| formula | symmetry | method | result |
|---|---|---|---|
| ZrPd5Pt2 | Pbam | DFT-r2SCAN | Zr 4d orbital occupancy per atom 2.7; centre of gravity of the occupied Zr 4d states with respect to the Fermi energy -3.30 eV; Pd 4d orbital occupancy per atom 9.3; centre of gravity of the occupied Pd 4d states with respect to the Fermi energy -2.73 eV; Pt 5d orbital occupancy per atom 9.0; centre of gravity of the occupied Pt 5d states with respect to the Fermi energy -3.05 eV |
| Nb12InGa3 | Pmmm | DFT-r2SCAN | imaginary dielectric function ε_2 (interband only) at 0.5 eV 132; imaginary dielectric function ε_2 (interband only) at 0.75 eV 62; imaginary dielectric function ε_2 (interband only) at 1 eV 28; imaginary dielectric function ε_2 (interband only) at 1.25 eV 31; imaginary dielectric function ε_2 (interband only) at 1.5 eV 28; imaginary dielectric function ε_2 (interband only) at 2 eV 27 |